With HSE, we obtain for a Se atom occupying a S lattice site (next to 3 Hg and 1 Zn) in HgS3TeZn3 (space group P3m1) (1 in 12) a calculated largest energy gap near the Fermi level of 0.773 eV and a calculated gap between the highest occupied and lowest unoccupied levels of 0.773 eV.